Calculated properties

Mn5Ba6O15 (R32) by DFT-HSE06 => largest unsigned sphere-projected magnetic moment among manganese sites 4.20 μ_B
TaURb2O6 (Fm-3m) by DFT-HSE06 => largest unsigned sphere-projected magnetic moment among uranium sites 0.90 μ_B
MnTlBr2Cl (P4/mmm) by DFT-HSE06 => largest unsigned sphere-projected magnetic moment among manganese sites 4.40 μ_B
LiScVO4 (Imma) by DFT-HSE06 => largest unsigned sphere-projected magnetic moment among vanadium sites 0.78 μ_B
Ni2Sr3O6 (R-3c) by DFT-HSE06 => largest unsigned sphere-projected magnetic moment among nickel sites 1.71 μ_B
CoHPO4·H2O (R-3) by DFT-HSE06 => largest unsigned sphere-projected magnetic moment among cobalt sites 2.65 μ_B
CuN4S4Cl2 (Pnma) by DFT-HSE06 => largest unsigned sphere-projected magnetic moment among copper sites 0.66 μ_B, largest unsigned sphere-projected magnetic moment among chlorine sites 0.14 μ_B
TiMn3O8 (R-3m) by DFT-HSE06 => largest unsigned sphere-projected magnetic moment among manganese sites 2.69 μ_B
PtKS2O9 (P-1) by DFT-HSE06 => largest unsigned sphere-projected magnetic moment among oxygen sites 0.51 μ_B
V4Cu2CaBa4F28 (C2) by DFT-HSE06 => largest unsigned sphere-projected magnetic moment among vanadium sites 1.51 μ_B, largest unsigned sphere-projected magnetic moment among copper sites 0.80 μ_B
AlMgAg2S4 (I-4) by DFT-HSE06 => largest unsigned sphere-projected magnetic moment among silver sites 0.18 μ_B, largest unsigned sphere-projected magnetic moment among sulfur sites 0.11 μ_B
Cr4MgCu3O12 (Im-3) by DFT-HSE06 => largest unsigned sphere-projected magnetic moment among chromium sites 2.27 μ_B
Ca2MgPtO6 (C2/m) by DFT-HSE06 => largest unsigned sphere-projected magnetic moment among platinum sites 0.65 μ_B, largest unsigned sphere-projected magnetic moment among oxygen sites 0.21 μ_B
WVO4 (Pbcn) by DFT-HSE06 => largest unsigned sphere-projected magnetic moment among tungsten sites 0.46 μ_B
VSnInF6 (P1) by DFT-HSE06 => largest unsigned sphere-projected magnetic moment among vanadium sites 1.50 μ_B
SnHfFe2O6 (P1) by DFT-HSE06 => largest unsigned sphere-projected magnetic moment among iron sites 3.41 μ_B